DFT results

r2SCAN run on YCoGa6 in P4/mmm finished: Y-site V_zz = 6.58 ×10²¹ V/m², yttrium electric field gradient (EFG) asymmetry parameter = 0.00, Co-site V_zz = 1.05 ×10²¹ V/m², cobalt electric field gradient (EFG) asymmetry parameter = 0.00, modulus of the cobalt nuclear quadrupole coupling e²Qq/h = 10.7 MHz, maximum cobalt nuclear quadrupole resonance (NQR) frequency = 2.29 MHz